{"compound": "CaTcF6", "space_group": "R-3, no. 148", "method": "GGA-PBEsol", "structural energy difference relative to the P312 form [meV atom⁻¹]": -21.66}